Calculated properties

r2SCAN+rVV10 run on Zr3WN6 [Cmc21] finished: magnetic moment = 0.00 μB/formula unit
r2SCAN+rVV10 run on NdOBr [P4/nmm] (remark: 4f moments left out) finished: total spin moment = 0.00 μB/formula unit